First-principles data

PET-MAD-S 1.6 (machine-learned potential) gives In2Al8N8SbAs (#81) a volume of the unit cell (20 atoms) of 273.2 Å³ and a volume per atom of 13.66 Å³.
LDA gives fcc copper a volume of the unit cell of 43.27 Å³ and a number of atoms in the cell of 4.
PBEsol gives NbW2 (#164) a volume of the unit cell of 48.48 Å³ and a number of atoms in the cell of 3.
r²SCAN predicts that Li4Cu2Zn7Al4Se16 (#121) has a volume of the unit cell of 1454 Å³ and a number of formula units Z of 2.
PBEsol predicts that OsBe2 (#227) has a volume of the unit cell of 227.5 Å³ and a number of formula units Z of 8.
r2SCAN+rVV10 gives GaCrMoTe4 (#160) a volume of the unit cell (hexagonal axes) of 4914 Å³ and a number of atoms in the cell of 189.
PBEsol gives Li4CaSb2 (#166) a volume of the unit cell (hexagonal axes, Z = 3) of 444.7 Å³.
SOGGA11 predicts that Zr4Te3Se (I4mm) (remark: doubtful: it relaxed to a cell whose proportions differ from the given one's by over 8%) has a volume of the unit cell of 370.8 Å³ and a number of atoms in the cell of 16.
r²SCAN predicts that Eu9MgB20O41S2 (#176) has a volume of the unit cell of 1482 Å³ and a number of atoms in the cell of 146.
PBEsol predicts that La2Rh6BC (Fm-3m) has a volume of the unit cell of 596.9 Å³ and a number of atoms in the cell of 40.
PBEsol gives TaNb2Si3Ge3 (#5) a volume of the unit cell (Z = 2) of 271.6 Å³ and a volume per atom of 15.09 Å³.
LDA predicts that Ni3Sn4 (#12) has a volume of the unit cell (Z = 2) of 236.9 Å³.
r²SCAN gives U2Co2In (P4/mbm) a volume of the unit cell of 187.4 Å³ and a number of formula units Z of 2.
r2SCAN+rVV10 predicts that Na2TlSbTe4 (#121) has a volume of the unit cell (16 atoms) of 522.1 Å³ and a volume per atom of 32.63 Å³.
PBE predicts that PbMgCdSn2S5 (#38) has a volume of the unit cell of 946.8 Å³ and a number of atoms in the cell of 40.
PBEsol predicts that LiSr2AgO4 (#123) has a volume of the unit cell of 108.7 Å³ and a number of formula units Z of 1.
r²SCAN predicts that Ni2Pd4Te (#139) has a volume of the unit cell (28 atoms) of 429.8 Å³.
SOGGA gives Hf2OS (#194) a volume of the unit cell (Z = 2) of 109.2 Å³.
r²SCAN gives NiCoMnSe3 (#9) a volume of the unit cell of 523.9 Å³ and a number of formula units Z of 4.
MS-PBEl predicts that Ag2AsOF5 (#44) has a volume of the unit cell of 335.5 Å³ and a number of atoms in the cell of 18.
PET-OMat-S (machine-learned potential) predicts that Sc4HfAl2 (#166) has a volume of the unit cell (hexagonal axes, Z = 3) of 448.0 Å³.
PBE+D3(BJ) predicts that Nb4S7Se (Cm) has a volume of the unit cell of 457.5 Å³ and a number of formula units Z of 2.
r²SCAN predicts that Sc4MgIr2 (#166) has a volume of the unit cell (hexagonal axes, Z = 3) of 414.5 Å³.
r²SCAN gives LuNiPb (#189) a volume of the unit cell (Z = 3) of 177.9 Å³.